DFT results

hcp Hf (P63/mmc)
functional: PET-OMAD-S (machine-learned potential)
frequency of the lowest Γ-point optical mode (negative values denote imaginary frequencies): 76.23 cm⁻¹
average linear thermal expansion coefficient at 300 K: 7.684 ppm/°C
Grüneisen parameter at 300 K: 1.167
C_P(T = 300 K): 24.69 J/(mol K)
standard entropy at 298.15 K: 45.84 J/(mol K)
expt.: linear thermal expansion coefficient = 5.9 10⁻⁶/K (hcp, 273 to 1273 K), Grüneisen parameter = 0.98, heat capacity = 26.2 J/(mol K), standard entropy = 43.6 J/(mol K) (298 K)

NaCaC₂N (Cm, #8)
functional: r2SCAN, quasi-harmonic to first order, at constant pressure
r2SCAN-calculated heat capacity Cp at 300 K: 93.0 J/(mol K)

Ga2PN (P3m1)
functional: GGA-PBEsol
frequency of the lowest Γ-point optical mode (negative values denote imaginary frequencies): 89.99 cm⁻¹
average linear thermal expansion coefficient at 300 K: 6.253 ppm/°C
CTE perpendicular to c at 300 K: 7.642 ppm/°C
CTE ∥ c at 300 K: 3.474 ppm/°C
Grüneisen parameter at 300 K: 0.939
C_P(T = 300 K): 83.16 J/(mol K)

alpha-CsCl (Pm-3m), at 4.5 GPa
functional: PET-OMAD-S (machine-learned potential)
average linear thermal expansion coefficient at 300 K: 21.69 ppm/°C
Grüneisen parameter at 300 K: 1.834
C_P(T = 300 K): 50.28 J/(mol K)
standard entropy at 298.15 K: 86.66 J/(mol K)
expt.: CsCl (CsCl structure, Pm-3m) at ambient pressure: linear thermal expansion coefficient = 46.6 10⁻⁶/K (300 K, X-ray); CsCl (CsCl type, Pm-3m) at ambient pressure: Grüneisen parameter = 2.027 (293 K); CsCl (Pm-3m) at ambient pressure: standard entropy = 101.17 J/(mol K) (298 K); CsCl (bcc, Pm-3m) at ambient pressure: heat capacity = 52.5 J/(mol K) (298 K)